DFT results

Q: What does PET-OMat, by thermodynamic integration give for B4LuV in Cmmm, #65?
A: The melting temperature from a universal interatomic potential is 2586 K, the latent heat of fusion (universal MLIP) is 321.0 kJ/mol and the relative volume change upon melting from a universal machine-learning interatomic potential is 15.4 %.